Simulation summary

ordered SrBr0.5Cl1.5 (space group Pn-3m, no. 224); r2SCAN+rVV10; volume of the conventional unit cell: 352.1 Å³; number of atoms in the cell: 12
Li2AlGaTe4 (space group I-4, no. 82); DFT-PBEsol; volume of the conventional unit cell: 471.2 Å³; number of atoms in the cell: 16
ordered Sc0.6In0.4N (space group C2/m, no. 12); DFT-PBEsol; unit-cell volume: 234.1 Å³; number of atoms in the cell: 20
Cr3Zn (space group Cmmm, no. 65); DFT-PBEsol; volume of the unit cell: 93.36 Å³; number of formula units Z: 2
Zr2MnIr2ZnAl2 (space group Fmm2, no. 42); MACE-MPA-0 (machine-learned potential); volume of the unit cell (64 atoms): 1010 Å³; volume per atom: 15.78 Å³
Ti3W3Al2C4 (space group P-3m1); DFT (LDA); volume of the unit cell (12 atoms): 142.9 Å³
PbBeZn2Se4 (space group P3m1, no. 156); DFT-PBEsol; unit-cell volume (Z = 1): 190.8 Å³
LiCuCdGeS4 (space group Pna21, no. 33); DFT-r2SCAN; unit cell volume (Z = 4): 659.2 Å³